Simulation summary

| Crystal | Space group | Theory | net magnetization [Bohr magnetons per atom] |
|---|---|---|---|
| In₂AlP₃ | Cc, No. 9 | r2SCAN+rVV10 | 0.00 |
| Mn₇Co | R-3m, No. 166 | HSE06 | 3.85 |